Calculated properties

Task: estimate the AM05 result for a Fe$_{\mathrm{Ni}}$ center (site 1 of 2) in CoPt$_3$Ni$_2$Si$_6$ (No. 99) (1 in every 8 substituted).
Answer: density of states within about 0.4 eV of the Fermi level 0.309 states/eV per atom

Q: What does r2SCAN give for Ba$_2$Ni$_2$Au (No. 71)?
A: The plasma frequency is 3.01 eV, the rms Fermi velocity is 3.55 ×10⁵ m/s, the resistivity times mean free path is 21.4 ×10⁻¹⁶ Ω m², the lowest plasma frequency is 1.73 eV, the highest plasma frequency is 3.79 eV and the resistivity times mean free path along best axis is 13.0 ×10⁻¹⁶ Ω m².

Task: estimate the N12 result for K2AgAuTe2 (P-6m2).
Answer: formation energy -0.56 eV per atom

Task: estimate the r2SCAN result for spinel Ag$_2$MoO$_4$.
Answer: mean longitudinal polar phonon 34 meV